{"formula": "MnFe2Ga", "sg": "Fm-3m", "xc": "HSE06", "remark": "not the ground state", "magnetic moment [μB/formula unit]": 8.18}
{"formula": "In2Se3", "sg": "Cmc2_1", "xc": "r2SCAN", "total magnetic moment [μB/formula unit]": 0.00}